First-principles data

compound, functional, remark, lattice vibrational entropy at 300 K [k_B per atom], zero-point energy [meV/atom]
B10C9Fe81 glass, r2SCAN meta-GGA, a learned potential made the glass, 2.98, 48.5